compound & method & remark & elastic modulus [GPa] & mean coordination & average bond length [angstrom] & formation energy per atom (E_form) [eV/atom] & P [GPa] \\
\hline
amorphous B3N2 (density 2.518 g/cm³) & r2SCAN+rVV10 & a learned potential made the glass & 304 & 3.60 & 1.552 & -0.660 & 2.5 \\